Simulation summary

1. YAgTe2 [No. 113], Va_Te defect: r²SCAN+rVV10 with HSE06 band edges ε(+2/0) − E_v 0.55 eV, E_c − ε(+2/0) 0.90 eV
2. AlN, Li_Al–Li_Al: r2SCAN (remark: Li_Al–Li_Al can rearrange into a lower defect) ε(-1/-2) − E_v 1.18 eV, ε(-2/-3) − E_v 1.71 eV